DFT results

Within GGA-PBEsol, CrFe5Ir2N2 (I4/mmm) (remark: doubtful) is found to have a cell volume V of 212.4 Å³, a number of atoms in the cell of 20 and a volume per atom of 10.62 Å³. Within r²SCAN, TiZn$_6$Al (Cmmm, #65) is found to have a cell volume V of 235.7 Å³ and a number of formula units Z of 2. Y$_2$Mo$_4$O$_{15}$ (P2$_1$/c, #14) was studied in HSE, where its unit cell volume equals 681.2 Å³, its number of formula units Z equals 2 and its volume per atom equals 16.22 Å³. Within GGA-PBE, argutite (germanium(IV) oxide) is found to have a unit-cell volume (Z = 2) of 58.50 Å³. ScPO4 (I-4) was studied in GGA-PBEsol, where its unit-cell volume (12 atoms) equals 260.0 Å³. Within LAK, Li$_2$AuSn (F$\bar{4}$3m, #216) is found to have a volume of the unit cell of 283.9 Å³ and a number of atoms in the cell of 16. HfGeSi2N4O2 (P1) was studied in GGA-PBE, where its unit-cell volume (Z = 1) equals 142.8 Å³ and its volume per atom equals 14.28 Å³. Ge$_{13}$Sn$_3$ (Cm, #8) was studied in MACE-MPA-0 (machine-learned potential), where its volume of the unit cell equals 816.6 Å³ and its number of formula units Z equals 2. Within rVV10, WMo3Se5Te3 (P3m1) is found to have a unit cell volume (12 atoms) of 278.4 Å³ and a volume per atom of 23.20 Å³. Within GGA-PBE, Mg4SeTe3 (P3m1) is found to have a cell volume of 259.7 Å³ and a number of formula units Z of 1. CaZr$_2$Ir$_2$ (I4/mmm, #139) was studied in r²SCAN, where its unit cell volume (10 atoms) equals 199.4 Å³. Within LDA, caesium hexachlorogermanate (Cs$_2$GeCl$_6$) (Fm$\bar{3}$m, #225) is found to have a unit-cell volume of 969.8 Å³, a number of atoms in the cell of 36 and a volume per atom of 26.94 Å³. In3GaTe2Se2 (P3m1) was studied in r2SCAN+rVV10, where its unit-cell volume equals 249.9 Å³, its number of formula units Z equals 1 and its volume per atom equals 31.24 Å³. Within r²SCAN, Cs$_5$AgCl$_4$ (I4/mmm, #139) is found to have a unit cell volume (20 atoms) of 897.1 Å³ and a volume per atom of 44.85 Å³. Li$_4$AgBr$_5$ (I4/mmm, #139) was studied in vdW-DF-cx, where its cell volume equals 424.8 Å³ and its number of formula units Z equals 2. Within r²SCAN, ZrPt$_2$Zn (Fm$\bar{3}$m, #225) is found to have a unit cell volume of 265.0 Å³ and a number of formula units Z of 4. 1T-ZrS2 (P-3m1) was studied in HSE, where its conventional cell volume equals 76.65 Å³ and its number of atoms in the cell equals 3. Zr$_2$InC MAX phase was studied in vdW-DF2, where its unit cell volume equals 157.0 Å³ and its number of formula units Z equals 2. KCoF3 (P4/mmm) was studied in GGA-PBEsol, where its unit-cell volume equals 65.08 Å³ and its number of atoms in the cell equals 5. Within HSE, AuCoSe$_2$ (P6$_3$/mmc, #194) is found to have a conventional cell volume (8 atoms) of 158.2 Å³. Within r2SCAN+rVV10, RbKSiTe$_2$S (C2/m, #12) is found to have a unit-cell volume of 849.6 Å³ and a number of formula units Z of 4. Sn$_2$PtS$_5$Se (P3m1, #156) was studied in rev-vdW-DF2, where its cell volume (Z = 1) equals 196.8 Å³. tungsten mononitride (WN) (P6$_3$/mmc, #194) was studied in PW91, where its unit-cell volume equals 40.95 Å³ and its number of formula units Z equals 2. Within SCAN, Al7O9N (C2/m) is found to have a volume of the unit cell (Z = 4) of 665.0 Å³ and a volume per atom of 9.780 Å³.